At the r2SCAN+U level, ZnMnAs₂O₇ (P2₁/c) shows an As 4p electron count per atom (filled states) of 1.2, an arsenic 4p band centre (filled states only, valence band top at zero) of -6.27 eV, an O 2p electron count per atom (filled states) of 5.1 and an oxygen 2p band centre (filled states only, valence band top at zero) of -3.92 eV. According to r2SCAN, Ba₂LaBiO₆ (C2/m) has a Pugh ratio (K/G) of 2.67, a longitudinal sound velocity vL of 4.96 km/s, a sound velocity vT (shear mode) of 2.48 km/s, a vm of 2.78 km/s, a T_Debye of 322 K and a minimum lattice thermal conductivity κ_min of 0.83 W/(m K). At the r2SCAN level, LuNbO4 (P2/c) (at 300 K) shows a median mean free path Λ of thermal energy carriers of 25 nm, a median vg of heat-carrying phonons of 2.8 km/s and a κ-weighted median phonon relaxation time of 7.5 ps. At the r2SCAN level, V₂Pd₄Pt₃ (C2/m) shows an average V Bader charge of 1.36 e, an average Pd Bader charge of -0.24 e and an average Pt Bader charge of -0.58 e. According to r2SCAN, NbPtSi (Pnma) has an optical reflectivity R at 450 nm of 47 %, an optical reflectivity R at 550 nm of 52 %, an optical reflectivity R at 633 nm of 51 % and an optical reflectivity R at 650 nm of 51 %. According to PBEsol, NaLiSO4 (I-4) has an εs of 4.6. At the MACE-MPA-0 (machine-learned potential) level, Ba₂Cu (I4/mmm) shows a lowest ω_opt(Γ) (< 0 if imaginary) of 41.64 cm^-1. According to r2SCAN, MnNi₉Al₂ (P4/mmm) has a density of states at the Fermi level of 0.56 per eV per atom. According to HSE06 + SOC, In₄P₆N₁₂S (Cm) has an intrinsic electrical conductivity in the most conductive direction divided by the relaxation time at 900 K of 0.00094 ×10¹⁸ per Ω m s, a second-highest principal conductivity over scattering time at 900 K without doping of 0.00051 ×10¹⁸ per Ω m s and a σ3/τ (undoped, 900 K) of 0.00045 ×10¹⁸ per Ω m s. According to r2SCAN, HfZrCu₂ (P4mm) has a bulk modulus of 129 GPa. According to r2SCAN, scheelite-type LiBiF₄ (300 K) has a phononic part of the thermal conductivity of 2.1 W/(m K), a κL (isotopically pure) of 2.1 W/(m K), a lattice thermal conductivity of a polycrystal with 100 nm grains of 1.7 W/(m K), a lattice thermal diffusivity of 0.76 mm²/s, an isochoric heat capacity per unit volume of 2.79 MJ/(m³ K) and a heat-capacity-weighted anharmonic phonon linewidth as a percentage of frequency of 6.5. At the r2SCAN level, LaPd2Zn (R-3m) shows a CIELAB lightness L* of 73, a colour parameter a* of 9, a b* of -1 and a metric chroma C*ab of 10. According to HSE06 + SOC, GaAs/GaAs0.3125P0.6875 on AlAs0.1875P0.8125(110) has a conduction-band edge of GaAs₀.₃₁₂₅P₀.₆₈₇₅ above that of GaAs of 0.161 eV, a valence-band edge of GaAs above that of GaAs₀.₃₁₂₅P₀.₆₈₇₅ of 0.495 eV, a calculated energy gap of GaAs of 1.402 eV and a calculated energy gap of GaAs₀.₃₁₂₅P₀.₆₈₇₅ of 2.059 eV. According to GAM, IrN2 (P21/c) (+0.75% uniaxial strain along [100]) has a ΔE vs. the undeformed cell of 0.834 meV atom⁻¹ and a σ (uniaxial, tension positive) of 4.173 GPa. According to BEEF-vdW, Y₃AuAg₂ (P3̄m1) has a DOS within ~0.2 eV of EF of 0.706 states/eV per atom. At the r2SCAN+U level, CdCo3P8O24 (C2) shows a calculated energy band gap of 3.73 eV.